First-principles data

crystal & symmetry & method & remark & B/G & longitudinal sound velocity [km/s] & transverse sound velocity [km/s] & Debye-averaged speed of sound [km/s] & Debye temperature (Θ_D) [K] & glass limit of κ_lat [W/(m K)] \\
\hline
Cd2Os(CN)6 & P-31m & r²SCAN & - & 2.99 & 4.80 & 2.31 & 2.59 & 310 & 0.84 \\
manganese gallium oxide MnGa4O8 & C2/m & r²SCAN+U & - & 2.10 & 7.09 & 3.83 & 4.27 & 574 & 1.7 \\
magnesium gallium germanide Mg2GaGe & P2_1/m & r²SCAN & metallic, and in good metals electrons carry most of the heat & 1.73 & 5.08 & 2.90 & 3.22 & 355 & 0.83 \\
ordered Zr0.25Ti0.75As0.5P0.5 & P3m1 & r²SCAN & metallic, and in good metals electrons carry most of the heat & 1.54 & 6.83 & 4.03 & 4.46 & 516 & 1.3 \\
vanadium chromium boride V3Cr2B6 & Cmmm & r²SCAN & metallic, and in good metals electrons carry most of the heat & 1.25 & 10.4 & 6.46 & 7.12 & 1046 & 3.2 \\
Ba-Zn-Sn compound Ba3Zn4Sn4 & Immm & r²SCAN & metallic, and in good metals electrons carry most of the heat & 1.47 & 3.70 & 2.21 & 2.44 & 237 & 0.48 \\
calcium gold zinc germanide Ca2AuZn4Ge3 & P-4m2 & r²SCAN & metallic, and in good metals electrons carry most of the heat & 2.23 & 4.22 & 2.24 & 2.50 & 279 & 0.68 \\
AgHf2(PO4)3 & R-3c & r²SCAN & - & 2.49 & 6.27 & 3.21 & 3.59 & 442 & 1.2 \\
Y-Mg-Zn compound YMgZn & Pnma & r²SCAN & metallic, and in good metals electrons carry most of the heat & 1.82 & 4.73 & 2.67 & 2.97 & 314 & 0.71 \\
Fe-Ru-Zn-Ga compound FeRu4ZnGa2 & P4/mmm & r²SCAN & metallic, and in good metals electrons carry most of the heat & 2.16 & 5.93 & 3.17 & 3.54 & 446 & 1.2 \\
Hf-Zn-In compound Hf6ZnIn & P4/mmm & r²SCAN & metallic, and in good metals electrons carry most of the heat & 1.80 & 3.89 & 2.20 & 2.45 & 266 & 0.61 \\
Co-Sn compound Co7Sn8 & P2/m & r²SCAN & metallic, and in good metals electrons carry most of the heat & 1.80 & 4.75 & 2.68 & 2.99 & 345 & 0.85 \\
Mn5O9F & P1 & r²SCAN+U+rVV10 & - & 1.54 & 5.56 & 3.28 & 3.64 & 492 & 1.4 \\
zinc beryllium telluride ZnBeTe2 & P3m1 & r²SCAN+rVV10 & - & 1.77 & 4.24 & 2.41 & 2.68 & 272 & 0.59 \\
Sr-Ir-Au compound Sr4IrAu & P4/mmm & r²SCAN & metallic, and in good metals electrons carry most of the heat & 2.51 & 2.97 & 1.52 & 1.70 & 156 & 0.32 \\
yttrium scandium oxide Y3ScO6 & R-3 & r²SCAN & - & 2.28 & 7.17 & 3.77 & 4.22 & 520 & 1.4 \\
V-Ni-Pt compound VNiPt6 & P4/mmm & r²SCAN & metallic, and in good metals electrons carry most of the heat & 2.37 & 4.55 & 2.37 & 2.65 & 323 & 0.87 \\
C20H26CoF8N4O10 & P-1 & r²SCAN+rVV10 & - & 2.62 & 3.91 & 1.97 & 2.21 & 310 & 0.97 \\
Sr3In4Ga2 & C2/m & r²SCAN & metallic, and in good metals electrons carry most of the heat & 1.48 & 3.67 & 2.19 & 2.42 & 235 & 0.48 \\
YSnOS2 & P4/nmm & r²SCAN+rVV10 & metallic, and in good metals electrons carry most of the heat & 1.93 & 4.74 & 2.62 & 2.92 & 321 & 0.75 \\
Fe-Co-Ga compound FeCoGa & I4mm & r²SCAN & metallic, and in good metals electrons carry most of the heat & 2.22 & 5.48 & 2.91 & 3.25 & 421 & 1.2 \\
CrCoRh4Ga2 & P4/mmm & r²SCAN & metallic, and in good metals electrons carry most of the heat & 2.23 & 5.77 & 3.06 & 3.42 & 430 & 1.2 \\
Ba2Cu2RhF12 & P-1 & r²SCAN & - & 2.46 & 4.30 & 2.21 & 2.47 & 310 & 0.86 \\
SmMo2SbO9 & C2/c & r²SCAN & - & 1.83 & 4.22 & 2.37 & 2.64 & 311 & 0.78 \\